DFT results

AgAl$_{4}$ in Immm, No. 71 | r2SCAN meta-GGA | colour parameter L*: 92 | CIE 1976 a* coordinate: 0.00 | b* (CIELAB color): -1 | chroma in the CIE L*a*b* colour space: 1
LaIr$_{2}$PdAl$_{4}$ in R$\bar{3}$m, No. 166 | r2SCAN meta-GGA | colour parameter L*: 78 | CIE 1976 a* coordinate: -2 | b* (CIELAB color): 5 | chroma in the CIE L*a*b* colour space: 5
Cu$_{4}$Au$_{4}$Al$_{3}$ in I4/mmm, No. 139 | r2SCAN meta-GGA | colour parameter L*: 86 | CIE 1976 a* coordinate: 5 | b* (CIELAB color): 11 | chroma in the CIE L*a*b* colour space: 12
MoSb in P4/nmm, No. 129 | r2SCAN+rVV10 | colour parameter L*: 79 | CIE 1976 a* coordinate: 3 | b* (CIELAB color): 1 | chroma in the CIE L*a*b* colour space: 3
Au$_{3}$In$_{2}$Ga in C2/c, No. 15 | r2SCAN meta-GGA | colour parameter L*: 93 | CIE 1976 a* coordinate: 0.00 | b* (CIELAB color): 1 | chroma in the CIE L*a*b* colour space: 1
MgHf$_{2}$C in P6$_{3}$/mmc, No. 194 | r2SCAN meta-GGA | colour parameter L*: 74 | CIE 1976 a* coordinate: -1 | b* (CIELAB color): 12 | chroma in the CIE L*a*b* colour space: 12
Y$_{6}$PSe$_{3}$S$_{2}$ in C2/m, No. 12 | r2SCAN meta-GGA | colour parameter L*: 73 | CIE 1976 a* coordinate: 8 | b* (CIELAB color): 51 | chroma in the CIE L*a*b* colour space: 52
DyPdAs in Pnma, No. 62 | r2SCAN meta-GGA | colour parameter L*: 74 | CIE 1976 a* coordinate: 0.00 | b* (CIELAB color): 2 | chroma in the CIE L*a*b* colour space: 2